AgBaCl6 [#166] was studied in PBEsol, where its unit-cell volume (hexagonal axes) equals 602.4 Å³ and its number of formula units Z equals 3. Within PBEsol, Zr2SrCa2O7 [#139] is found to have a unit-cell volume of 339.4 Å³ and a number of formula units Z of 2. Na2Al2O7B2 [#164] was studied in HSE06, where its unit cell volume equals 186.4 Å³ and its number of atoms in the cell equals 13. cubic BaF2 [Fm-3m] was studied in PET-OMat-S (machine-learned potential), where its cell volume equals 247.9 Å³, its number of atoms in the cell equals 12 and its volume per atom equals 20.66 Å³. SnPt3Pd4 [#12] was studied in r²SCAN, where its volume of the conventional unit cell (Z = 2) equals 249.0 Å³. Pb2Sr2NaB3N6 [#69] was studied in HISS, where its conventional cell volume (56 atoms) equals 853.8 Å³. MoZrN [#156] was studied in r²SCAN, where its cell volume V equals 42.22 Å³ and its number of formula units Z equals 1. Within r²SCAN, In2CdGeN4 [#121] is found to have a cell volume V of 229.0 Å³ and a number of atoms in the cell of 16. Within PET-OMAD-S (machine-learned potential), SnScAgS4 [#74] is found to have a cell volume V (Z = 4) of 604.6 Å³. B11 AgTi was studied in r²SCAN, where its unit cell volume (Z = 2) equals 68.52 Å³. Pt7Ca16 [#225] was studied in r²SCAN, where its unit cell volume (Z = 4) equals 2715 Å³ and its volume per atom equals 29.51 Å³. Sc2C3N6 [#12] was studied in OFR2, where its volume of the conventional unit cell equals 237.9 Å³ and its number of atoms in the cell equals 22. WSSe [#164] was studied in rev-vdW-DF2, where its unit cell volume (6 atoms) equals 117.1 Å³ and its volume per atom equals 19.52 Å³. B2 ZnSc was studied in r²SCAN, where its cell volume (2 atoms) equals 37.03 Å³. Within PBEsol, rock-salt CdO is found to have a unit cell volume of 103.1 Å³ and a number of atoms in the cell of 8. AlGaInP3 [#44] was studied in PBEsol, where its unit cell volume equals 262.5 Å³ and its number of formula units Z equals 2. DyO(OH) [P-421m] was studied in r²SCAN, where its conventional cell volume (Z = 4) equals 167.2 Å³. Tl2OsO5 [Pnma] was studied in r²SCAN, where its volume of the conventional unit cell equals 549.1 Å³ and its number of formula units Z equals 4. Within rVV10, SnU [#221] is found to have a conventional cell volume of 54.12 Å³ and a number of atoms in the cell of 2. C3F6 [#2] was studied in r²SCAN+D3(BJ), where its cell volume V equals 222.1 Å³, its number of atoms in the cell equals 18 and its volume per atom equals 12.34 Å³. Within r²SCAN, Sn7Co5 [#107] is found to have a volume of the conventional unit cell (Z = 2) of 424.8 Å³. MoCs2Br5 [#123] was studied in HISS (remark: not the ground state), where its unit-cell volume equals 321.0 Å³ and its number of atoms in the cell equals 8. AlAu2Lu [#225] was studied in r²SCAN, where its unit cell volume equals 300.0 Å³ and its number of atoms in the cell equals 16. GeSi3O8 [C2] was studied in PBEsol, where its conventional cell volume equals 354.6 Å³ and its number of formula units Z equals 2. Within vdW-DF3-opt2, NiTiHfSi3 [#38] is found to have a volume of the conventional unit cell (12 atoms) of 178.2 Å³ and a volume per atom of 14.85 Å³. Nb3Na2O6 [#189] was studied in r²SCAN, where its volume of the conventional unit cell (Z = 1) equals 132.4 Å³. Within r²SCAN+D3(BJ)+SOC, Al4TeSeS2 [#156] is found to have a cell volume V of 197.8 Å³ and a number of formula units Z of 1. Within rSCAN, ZnSe [#194] is found to have a conventional cell volume of 75.56 Å³ and a number of formula units Z of 2. Ag2O3 [#43] was studied in r²SCAN, where its unit cell volume (40 atoms) equals 500.4 Å³ and its volume per atom equals 12.51 Å³. Within r²SCAN+U, HoMnO3 [Pnma] is found to have a conventional cell volume of 224.2 Å³ and a number of atoms in the cell of 20. Within r²SCAN, TlSbF4 [P21/c] is found to have a cell volume of 426.7 Å³ and a number of formula units Z of 4. Within PBE, Hg2Mg2SeTe3 [#8] is found to have a unit cell volume of 539.9 Å³ and a number of atoms in the cell of 16.